When InCu5 in P2/m is calculated with GGA-PBEsol (remark: doubtful: it relaxed to a cell whose proportions differ from the given one's by over 8%), the conventional cell volume is 77.13 Å³, the number of atoms in the cell is 6 and the volume per atom is 12.86 Å³. When YS2 in P42/mnm is calculated with BLYP, the conventional cell volume (6 atoms) is 173.6 Å³ and the volume per atom is 28.93 Å³. We ran PET-OMat-S (machine-learned potential) on Sn4Mn4YCe2 in Immm and found that its conventional cell volume (Z = 2) is 489.5 Å³ and its volume per atom is 22.25 Å³. We ran GGA-PBEsol on Sc6RuIr4 in Immm and found that its conventional cell volume (22 atoms) is 382.3 Å³ and its volume per atom is 17.38 Å³. When Cd5S4Se in R3m is calculated with Stillinger-Weber (force field), the conventional cell volume (hexagonal axes) is 761.6 Å³, the number of atoms in the cell is 30 and the volume per atom is 25.39 Å³. We ran r²SCAN on Bi4V2O11 in Cm and found that its conventional cell volume (Z = 2) is 484.2 Å³. When Au2RuO6 in P-1 is calculated with r²SCAN, the conventional cell volume (18 atoms) is 294.8 Å³. When FrNa2AsS4 in I-42m is calculated with r²SCAN+D3(BJ), the conventional cell volume (Z = 2) is 454.7 Å³. When Al2FeSi in P42/mnm is calculated with r²SCAN, the conventional cell volume (16 atoms) is 236.8 Å³. When TlInS in P3m1 is calculated with r²SCAN, the conventional cell volume (Z = 1) is 85.18 Å³ and the volume per atom is 28.39 Å³. We ran r²SCAN on B2 CoAl in Pm-3m and found that its conventional cell volume (2 atoms) is 22.70 Å³. When Cd3Se2S in Cc is calculated with HSE06+D3, the conventional cell volume is 637.9 Å³ and the number of formula units Z is 4. When zinc-blende GeC in F-43m is calculated with GGA-PBEsol, the conventional cell volume is 95.14 Å³ and the number of atoms in the cell is 8. When BaLiF3 in Pm-3m is calculated with r²SCAN0, the conventional cell volume is 62.20 Å³, the number of atoms in the cell is 5 and the volume per atom is 12.44 Å³. When ReNbS3Se in P3m1 is calculated with PBE+D3(BJ), the conventional cell volume (Z = 1) is 110.8 Å³ and the volume per atom is 18.47 Å³. We ran r²SCAN+rVV10 on Ga4GeSb2Se in I-42m and found that its conventional cell volume (Z = 2) is 416.3 Å³ and its volume per atom is 26.02 Å³. When TiLi2F6 in Fm-3m is calculated with r²SCAN, the conventional cell volume (36 atoms) is 435.4 Å³. When Sn4Rh4CaSr in Cmmm is calculated with rev-vdW-DF2, the conventional cell volume is 460.0 Å³ and the number of formula units Z is 2. When Pb2CuZr in P4/nmm is calculated with EAM (force field) (remark: doubtful: it relaxed to a cell whose proportions differ from the given one's by over 8%), the conventional cell volume is 198.4 Å³ and the number of atoms in the cell is 8. We ran r²SCAN+U+rVV10 on NiSbO(PO4) in P21/c and found that its conventional cell volume (32 atoms) is 387.2 Å³. We ran GGA-PBEsol on Ga4Cu2Au3Ag in Amm2 (remark: doubtful: it relaxed to a cell whose proportions differ from the given one's by over 8%) and found that its conventional cell volume (Z = 2) is 311.9 Å³. When GeSi2Se6 in Fdd2 is calculated with r²SCAN+rVV10, the conventional cell volume (72 atoms) is 1876 Å³ and the volume per atom is 26.06 Å³. When In6As5Sb in P3m1 is calculated with GGA-PBEsol, the conventional cell volume (12 atoms) is 351.5 Å³. When double perovskite WCdBa2O6 is calculated with MACE-MPA-0 (machine-learned potential), the conventional cell volume (Z = 4) is 615.9 Å³.